DFT results

Task: estimate the DFT-r2SCAN result for amorphous Fe73B18Ni9 (remark: a learned potential made the glass).
Answer: vibrational entropy at 300 K 3.03 k_B per atom and zero-point vibrational energy 47.7 meV atom⁻¹

Task: estimate the r²SCAN, harmonic, at constant volume result for AlSi₂C₄P (I-42m).
Answer: constant-volume heat capacity at 298 K (r2SCAN, harmonic approximation) 108.0 J/(mol K)

Q: What does DFT-r2SCAN give for Ti2Pd2Sn (Cmcm)?
A: The E above hull is 58 meV atom⁻¹, the cohesive energy (E_coh) is 4.71 eV atom⁻¹, the DOS(EF) is 0.50 per eV per atom, the γ_bare is 5.95 mJ/(mol K²), the mass density is 8.54 g cm⁻³ and the formation energy E_f calculated with spin–orbit coupling (SOC) is -0.542 eV atom⁻¹.

Q: What does DFT-r2SCAN give for Ta₂CrMn (Fm-3m)?
A: The E above hull is 49 meV atom⁻¹, the cohesive energy (E_coh) is 5.68 eV atom⁻¹, the DOS(EF) is 0.58 per eV per atom, the γ_bare is 5.48 mJ/(mol K²), the mass density is 13.49 g cm⁻³ and the formation energy E_f calculated with spin–orbit coupling (SOC) is -0.031 eV atom⁻¹.

Task: estimate the PBEsol+DMFT result for Zr3PtPdNiAl3 (P-62c).
Answer: electronic specific heat coefficient 9.108 mJ/(mol K²)

Task: estimate the DFT-r2SCAN result for Ti₆Fe₅Ge (Immm).
Answer: E above hull 48 meV atom⁻¹, cohesive energy (E_coh) 4.90 eV atom⁻¹, DOS(EF) 0.46 per eV per atom, γ_bare 13.0 mJ/(mol K²) and mass density 6.35 g cm⁻³

Task: estimate the DFT-r2SCAN result for Zr3Nb3Ru10B4 (Amm2).
Answer: E above hull 0.0 meV atom⁻¹, cohesive energy (E_coh) 6.85 eV atom⁻¹, DOS(EF) 0.23 per eV per atom, γ_bare 10.6 mJ/(mol K²) and mass density 9.75 g cm⁻³

Q: What does PBEsol+DMFT give for Fe₆NiPtN₂ (I4/mmm)?
A: The electronic specific heat coefficient is 209.6 mJ/(mol K²).

Q: What does DFT-r2SCAN give for NbNiIn (F-43m)?
A: The phonon entropy Sph(50 K) is 6.3 J/(mol K), the phonon entropy Sph(100 K) is 27.0 J/(mol K), the phonon entropy Sph(200 K) is 65.4 J/(mol K), the phonon entropy Sph(298 K) is 92.1 J/(mol K), the phonon entropy Sph(600 K) is 142.5 J/(mol K) and the phonon entropy Sph(1000 K) is 180.3 J/(mol K).

Q: What does DFT-r2SCAN give for TiIr₂ (C2/m)?
A: The E above hull is 42 meV atom⁻¹, the cohesive energy (E_coh) is 7.12 eV atom⁻¹, the DOS(EF) is 0.46 per eV per atom, the γ_bare is 3.21 mJ/(mol K²), the mass density is 16.46 g cm⁻³ and the formation energy E_f calculated with spin–orbit coupling (SOC) is -0.808 eV atom⁻¹.

Task: estimate the DFT-r2SCAN result for Mg₂In₃Sn₄ (C2/m).
Answer: E above hull 108 meV atom⁻¹, cohesive energy (E_coh) 2.61 eV atom⁻¹, DOS(EF) 0.34 per eV per atom, γ_bare 7.11 mJ/(mol K²), mass density 6.00 g cm⁻³ and formation energy E_f calculated with spin–orbit coupling (SOC) 0.021 eV atom⁻¹

Q: What does PBEsol, harmonic give for Sc₂Au (Pnma) (element: Au)?
A: The PBEsol first phonon gap edge ratio (upper/lower, 1 if gapless) is 1.22, the E_ZPE from PBEsol phonons is 28.3 meV atom⁻¹, the phonon entropy at 298 K calculated with the PBEsol functional is 109.5 J/(mol K), the PBEsol gold phonon band center is 82 cm⁻¹, the Au-sublattice mean force constant with the PBEsol functional is 96 N/m and the DFT-PBEsol per-axis ⟨u²⟩^(1/2) of Au at T = 0 K is 0.0348 Å.